Q: What does r2SCAN give for Hf2FeCu3Al2 in P3m1?
A: The iron electric field gradient (Vzz) is -3.22 ×10²¹ V/m² and the (Vxx − Vyy)/Vzz at the Fe site is 0.00.

Task: estimate the r2SCAN+U result for Fe2V(PO4)3 in C2/c.
Answer: iron electric field gradient (Vzz) 2.55 ×10²¹ V/m², (Vxx − Vyy)/Vzz at the Fe site 0.29, vanadium electric field gradient (Vzz) -7.90 ×10²¹ V/m², (Vxx − Vyy)/Vzz at the V site 0.51, V NQCC (absolute value) 9.93 MHz and frequency of the uppermost V NQR line 2.07 MHz

Q: What does r2SCAN give for Mg12In3Bi in P4/mmm?
A: The bismuth electric field gradient (Vzz) is 5.32 ×10²¹ V/m², the (Vxx − Vyy)/Vzz at the Bi site is 0.00, the Bi NQCC (absolute value) is 54.3 MHz and the frequency of the uppermost Bi NQR line is 9.05 MHz.

Q: What does r2SCAN+rVV10 give for AgAcCaTe₃ in P2₁/m?
A: The actinium electric field gradient (Vzz) is -13.1 ×10²¹ V/m² and the (Vxx − Vyy)/Vzz at the Ac site is 0.40.

Q: What does r2SCAN give for Ag2Au4Sn in Cmmm?
A: The silver electric field gradient (Vzz) is 0.38 ×10²¹ V/m², the tin electric field gradient (Vzz) is -3.56 ×10²¹ V/m² and the (Vxx − Vyy)/Vzz at the Sn site is 0.37.

Q: What does r2SCAN give for NbHfLaO₆ in P3̄1c?
A: The oxygen electric field gradient (Vzz) is 0.92 ×10²¹ V/m², the (Vxx − Vyy)/Vzz at the O site is 0.28, the O NQCC (absolute value) is 0.567 MHz and the frequency of the uppermost O NQR line is 0.168 MHz.

Q: What does r2SCAN give for CaMnGa4 in Pmma?
A: The calcium electric field gradient (Vzz) is 0.96 ×10²¹ V/m², the (Vxx − Vyy)/Vzz at the Ca site is 0.06, the Ca NQCC (absolute value) is 0.943 MHz, the frequency of the uppermost Ca NQR line is 0.202 MHz, the manganese electric field gradient (Vzz) is 1.77 ×10²¹ V/m² and the (Vxx − Vyy)/Vzz at the Mn site is 0.81.

Task: estimate the r2SCAN result for Na2ClF6 in P21/c.
Answer: sodium electric field gradient (Vzz) 0.98 ×10²¹ V/m², (Vxx − Vyy)/Vzz at the Na site 0.78, Na NQCC (absolute value) 2.46 MHz, frequency of the uppermost Na NQR line 1.35 MHz, chlorine electric field gradient (Vzz) -50.9 ×10²¹ V/m² and (Vxx − Vyy)/Vzz at the Cl site 0.01

Task: estimate the r2SCAN result for Sr₂Rb₃SbO₆ in C2/m.
Answer: strontium electric field gradient (Vzz) 11.2 ×10²¹ V/m², (Vxx − Vyy)/Vzz at the Sr site 0.04, Sr NQCC (absolute value) 82.5 MHz, frequency of the uppermost Sr NQR line 13.7 MHz, antimony electric field gradient (Vzz) 1.49 ×10²¹ V/m² and (Vxx − Vyy)/Vzz at the Sb site 0.35

Q: What does r2SCAN+U give for CoMgBaF₇ in P2₁/c?
A: The barium electric field gradient (Vzz) is -6.17 ×10²¹ V/m², the (Vxx − Vyy)/Vzz at the Ba site is 0.69, the Ba NQCC (absolute value) is 35.2 MHz, the frequency of the uppermost Ba NQR line is 18.9 MHz, the magnesium electric field gradient (Vzz) is -0.86 ×10²¹ V/m² and the (Vxx − Vyy)/Vzz at the Mg site is 0.18.

Task: estimate the r2SCAN result for CuCoTi₂ in P4/mmm.
Answer: titanium electric field gradient (Vzz) 0.00 ×10²¹ V/m², cobalt electric field gradient (Vzz) -0.01 ×10²¹ V/m², copper electric field gradient (Vzz) 0.20 ×10²¹ V/m², (Vxx − Vyy)/Vzz at the Cu site 0.00, Cu NQCC (absolute value) 1.04 MHz and frequency of the uppermost Cu NQR line 0.519 MHz

Q: What does r2SCAN give for ZrScSe₃ in C2/m?
A: The scandium electric field gradient (Vzz) is 1.04 ×10²¹ V/m², the (Vxx − Vyy)/Vzz at the Sc site is 0.76, the Sc NQCC (absolute value) is 5.52 MHz, the frequency of the uppermost Sc NQR line is 1.11 MHz, the zirconium electric field gradient (Vzz) is 3.03 ×10²¹ V/m² and the (Vxx − Vyy)/Vzz at the Zr site is 0.28.

Task: estimate the r2SCAN+rVV10 result for Ag₃Gd₂CsSe₅ in Cmcm.
Answer: cesium electric field gradient (Vzz) 6.05 ×10²¹ V/m², (Vxx − Vyy)/Vzz at the Cs site 0.13, Cs NQCC (absolute value) 0.501 MHz, frequency of the uppermost Cs NQR line 0.107 MHz, gadolinium electric field gradient (Vzz) -4.69 ×10²¹ V/m² and (Vxx − Vyy)/Vzz at the Gd site 0.94

Task: estimate the r2SCAN result for ZnCu₂SiSe₂S₂ in Fmm2.
Answer: copper electric field gradient (Vzz) 2.46 ×10²¹ V/m², (Vxx − Vyy)/Vzz at the Cu site 0.36, Cu NQCC (absolute value) 13.1 MHz, frequency of the uppermost Cu NQR line 6.68 MHz, zinc electric field gradient (Vzz) 2.93 ×10²¹ V/m² and (Vxx − Vyy)/Vzz at the Zn site 0.10

Task: estimate the r2SCAN result for Mo₃Ti in P2₁/m.
Answer: titanium electric field gradient (Vzz) -0.50 ×10²¹ V/m², (Vxx − Vyy)/Vzz at the Ti site 0.27, Ti NQCC (absolute value) 2.99 MHz and frequency of the uppermost Ti NQR line 0.636 MHz

Q: What does r2SCAN+rVV10 give for TiLaTlO₄ in P4/nmm?
A: The thallium electric field gradient (Vzz) is 11.6 ×10²¹ V/m², the (Vxx − Vyy)/Vzz at the Tl site is 0.00, the lanthanum electric field gradient (Vzz) is -14.3 ×10²¹ V/m², the (Vxx − Vyy)/Vzz at the La site is 0.00, the La NQCC (absolute value) is 71.1 MHz and the frequency of the uppermost La NQR line is 15.2 MHz.

Task: estimate the r2SCAN result for silicon(IV) oxide (SiO₂) in R3̄.
Answer: silicon electric field gradient (Vzz) -0.75 ×10²¹ V/m² and (Vxx − Vyy)/Vzz at the Si site 0.27

Q: What does r2SCAN give for In₂ZnAg₂S₅ in Cm?
A: The zinc electric field gradient (Vzz) is 3.26 ×10²¹ V/m², the (Vxx − Vyy)/Vzz at the Zn site is 0.97, the Zn NQCC (absolute value) is 9.62 MHz and the frequency of the uppermost Zn NQR line is 2.56 MHz.

Q: What does r2SCAN give for CuZrAs₂ in P4/nmm?
A: The zirconium electric field gradient (Vzz) is -0.13 ×10²¹ V/m², the (Vxx − Vyy)/Vzz at the Zr site is 0.00, the Zr NQCC (absolute value) is 0.543 MHz, the frequency of the uppermost Zr NQR line is 0.163 MHz, the copper electric field gradient (Vzz) is 0.55 ×10²¹ V/m² and the (Vxx − Vyy)/Vzz at the Cu site is 0.00.

Task: estimate the r2SCAN result for PaIn₃F₈ in Pm3̄m.
Answer: indium electric field gradient (Vzz) 2.10 ×10²¹ V/m², (Vxx − Vyy)/Vzz at the In site 0.00, In NQCC (absolute value) 39.2 MHz, frequency of the uppermost In NQR line 6.54 MHz, protactinium electric field gradient (Vzz) 0.00 ×10²¹ V/m² and fluorine electric field gradient (Vzz) 4.31 ×10²¹ V/m²

Q: What does r2SCAN+rVV10 give for In4SbS8 in Cm?
A: The antimony electric field gradient (Vzz) is -18.7 ×10²¹ V/m², the (Vxx − Vyy)/Vzz at the Sb site is 0.15, the Sb NQCC (absolute value) is 246 MHz and the frequency of the uppermost Sb NQR line is 73.4 MHz.

Task: estimate the r2SCAN result for Zn₅CuCa₆ in Cmmm.
Answer: copper electric field gradient (Vzz) -0.50 ×10²¹ V/m², (Vxx − Vyy)/Vzz at the Cu site 0.55, Cu NQCC (absolute value) 2.65 MHz and frequency of the uppermost Cu NQR line 1.39 MHz

Task: estimate the r2SCAN result for Li6TeS2 in I4/mmm.
Answer: tellurium electric field gradient (Vzz) 11.4 ×10²¹ V/m², (Vxx − Vyy)/Vzz at the Te site 0.00, sulfur electric field gradient (Vzz) -1.16 ×10²¹ V/m², (Vxx − Vyy)/Vzz at the S site 0.00, S NQCC (absolute value) 1.94 MHz and frequency of the uppermost S NQR line 0.971 MHz

Task: estimate the r2SCAN+rVV10 result for Sn₃SrSb₄ in Pnma.
Answer: strontium electric field gradient (Vzz) -0.81 ×10²¹ V/m², (Vxx − Vyy)/Vzz at the Sr site 0.51, Sr NQCC (absolute value) 5.97 MHz and frequency of the uppermost Sr NQR line 0.974 MHz

Q: What does r2SCAN+rVV10 give for Mn₂La₄As₅ in P3̄m1?
A: The manganese electric field gradient (Vzz) is -1.59 ×10²¹ V/m², the (Vxx − Vyy)/Vzz at the Mn site is 0.00, the Mn NQCC (absolute value) is 12.6 MHz and the frequency of the uppermost Mn NQR line is 3.79 MHz.

Task: estimate the r2SCAN result for CuHoCaSe₃ in Cmcm.
Answer: calcium electric field gradient (Vzz) -1.42 ×10²¹ V/m², (Vxx − Vyy)/Vzz at the Ca site 0.63, Ca NQCC (absolute value) 1.40 MHz, frequency of the uppermost Ca NQR line 0.288 MHz, copper electric field gradient (Vzz) 1.17 ×10²¹ V/m² and (Vxx − Vyy)/Vzz at the Cu site 0.33

Q: What does r2SCAN give for Ni2IrPt in P4/mmm?
A: The nickel electric field gradient (Vzz) is 2.08 ×10²¹ V/m², the (Vxx − Vyy)/Vzz at the Ni site is 0.00, the Ni NQCC (absolute value) is 8.14 MHz and the frequency of the uppermost Ni NQR line is 4.07 MHz.

Task: estimate the r2SCAN result for Al₂Ir₂CoMnZr₂ in P4̄m2.
Answer: zirconium electric field gradient (Vzz) -2.93 ×10²¹ V/m², (Vxx − Vyy)/Vzz at the Zr site 0.87, Zr NQCC (absolute value) 12.5 MHz, frequency of the uppermost Zr NQR line 3.37 MHz, manganese electric field gradient (Vzz) 0.72 ×10²¹ V/m² and (Vxx − Vyy)/Vzz at the Mn site 0.00

Q: What does r2SCAN give for VMoNiIr in Pmmm?
A: The nickel electric field gradient (Vzz) is -1.89 ×10²¹ V/m², the (Vxx − Vyy)/Vzz at the Ni site is 0.01, the Ni NQCC (absolute value) is 7.39 MHz and the frequency of the uppermost Ni NQR line is 3.69 MHz.

Task: estimate the r2SCAN result for LaPdZnSi2 in I-4m2.
Answer: lanthanum electric field gradient (Vzz) 1.96 ×10²¹ V/m², (Vxx − Vyy)/Vzz at the La site 0.00, La NQCC (absolute value) 9.78 MHz, frequency of the uppermost La NQR line 2.10 MHz, palladium electric field gradient (Vzz) -4.35 ×10²¹ V/m² and (Vxx − Vyy)/Vzz at the Pd site 0.00

Task: estimate the r2SCAN result for Ca2Ni15Cu2 in R-3m.
Answer: calcium electric field gradient (Vzz) 1.46 ×10²¹ V/m², (Vxx − Vyy)/Vzz at the Ca site 0.00, Ca NQCC (absolute value) 1.44 MHz, frequency of the uppermost Ca NQR line 0.308 MHz, copper electric field gradient (Vzz) 2.17 ×10²¹ V/m² and (Vxx − Vyy)/Vzz at the Cu site 0.00

Q: What does r2SCAN give for SnIr₂U₂ in P4/mbm?
A: The tin electric field gradient (Vzz) is 6.90 ×10²¹ V/m² and the (Vxx − Vyy)/Vzz at the Sn site is 0.00.